DFT results

r2SCAN+rVV10 predicts that BSTa (space group P-3m1, No. 164) has an electrons per atom (filled shells, Ta 5d) of 3.9, an electrons per atom (filled shells, B 2p) of 2.5, an electrons per atom (filled shells, S 3p) of 4.3 and a band centre from the Fermi level (filled shells, S 3p) of -3.80 eV.